## Sc$_{2}$SiGeO$_{7}$ [#8], -2.25% biaxial strain in the (001) plane, other dimensions held
HSE06+BSE results
binding energy E$_{b}$ of the lowest-energy direct exciton: 1.140 eV
energy of the lowest optically active exciton: 5.790 eV
refractive index at 589 nm including excitonic effects: 1.911